DFT results

DFT (LDA) gives In2Ga5P3As4 in R3m a conventional cell volume (hexagonal axes, Z = 3) of 949.8 Å³. PBE+U gives tetragonal Ce3ZrO8 in P4/mmm a unit cell volume (Z = 1) of 158.0 Å³. DFT-PBEsol predicts that CdZn4Se2Te3 in R3m has a volume of the unit cell (hexagonal axes) of 803.0 Å³, a number of formula units Z of 3 and a volume per atom of 26.77 Å³. DFT-r2SCAN gives Ba3Al2Ge2 in Immm a cell volume of 449.7 Å³ and a number of atoms in the cell of 14. PET-OMAD-S (machine-learned potential) predicts that cubic KSrRhH6 in F-43m has a cell volume V (Z = 4) of 450.6 Å³. PET-MAD-S 1.6 (machine-learned potential) predicts that GaAl2As3 in Imm2 has a volume of the unit cell of 274.7 Å³, a number of formula units Z of 2 and a volume per atom of 22.89 Å³. OFR2 predicts that monoclinic CdPO2Cl in P2_1/m has a volume of the conventional unit cell (10 atoms) of 160.9 Å³ and a volume per atom of 16.09 Å³. DFT-PBEsol gives zinc-blende tin carbide a unit cell volume of 127.6 Å³ and a number of atoms in the cell of 8. HSE12s predicts that tetragonal TiW5Al2 in P-4m2 has a unit cell volume (Z = 1) of 122.1 Å³. DFT-r2SCAN gives triclinic Fe2VS4 in P-1 a volume of the unit cell of 116.1 Å³ and a number of formula units Z of 1. TPSS predicts that cubic SrMgGa2 in Fm-3m has a cell volume of 376.6 Å³ and a number of atoms in the cell of 16. PBE+U gives LiAgV2O6 in C2/c a cell volume V (40 atoms) of 589.2 Å³. DFT-HSE06 predicts that orthorhombic SiZr2TiO8 in Cmm2 has a unit cell volume of 258.9 Å³ and a number of atoms in the cell of 24. DFT-r2SCAN predicts that V2H in P42/nnm has a unit cell volume (6 atoms) of 58.32 Å³. HSE06+D3 gives orthorhombic BaSiOTe2 in P2_12_12_1 a volume of the unit cell of 543.8 Å³ and a number of atoms in the cell of 20. PET-OMAD-S (machine-learned potential) gives monoclinic NbW2Si6 in C2/m a cell volume V (18 atoms) of 246.7 Å³ and a volume per atom of 13.70 Å³. HISS gives cubic LiCu3TiS4 in P-43m a volume of the conventional unit cell of 167.4 Å³ and a number of formula units Z of 1. DFT (LDA) gives tetragonal pentamolybdenum trisilicide in I4/mcm a unit cell volume (Z = 4) of 441.9 Å³. optB88-vdW gives rhombohedral Au4SiP in R-3m a cell volume (hexagonal axes, Z = 3) of 339.6 Å³. BEEF-vdW predicts that monoclinic CaCd2GaAl in C2 has a unit cell volume of 234.8 Å³, a number of atoms in the cell of 10 and a volume per atom of 23.48 Å³. MACE-MPA-0 (machine-learned potential) gives hexagonal YFeNi3Pt in P-6m2 a unit cell volume (Z = 1) of 89.68 Å³. DFT-r2SCAN gives orthorhombic GdErAg2S4 in Cmm2 a unit cell volume of 350.1 Å³ and a number of atoms in the cell of 16. DFT-PBEsol gives tetragonal Li2InGaSe4 in I-4 a cell volume of 390.3 Å³ and a number of formula units Z of 2. DFT-r2SCAN gives tetragonal Ag5SbO4Te in P4/nmm a volume of the unit cell (22 atoms) of 396.2 Å³. DFT-PBEsol gives monoclinic K2HfTiS4 in P2/m a cell volume V of 164.9 Å³, a number of formula units Z of 1 and a volume per atom of 20.61 Å³. GFN1-xTB (tight binding) gives orthorhombic SiSn in Imm2 a volume of the conventional unit cell of 229.2 Å³, a number of formula units Z of 4 and a volume per atom of 28.65 Å³. CHGNet 0.3.0 (machine-learned potential) gives rhombohedral silver chromium diselenide (AgCrSe2) in R3m a unit cell volume (hexagonal axes) of 257.0 Å³ and a number of atoms in the cell of 12. DFT-PBEsol gives tetragonal Mg5Se4Te in I-4m2 a cell volume of 549.7 Å³, a number of formula units Z of 2 and a volume per atom of 27.48 Å³. r2SCAN+rVV10 predicts that orthorhombic Pb2AuBr3F2 in Cmcm has a unit cell volume (32 atoms) of 766.4 Å³ and a volume per atom of 23.95 Å³. DFT-r2SCAN gives rhombohedral Mg2Ni3FeO8 in R3m a unit cell volume (hexagonal axes) of 415.8 Å³ and a number of formula units Z of 3. DFT-PBEsol gives LaRu3SiSb in P-6m2 a conventional cell volume of 108.4 Å³ and a number of formula units Z of 1. DFT-HSE06 predicts that Cu2Ge3O8 in C2/m has a cell volume (26 atoms) of 267.8 Å³.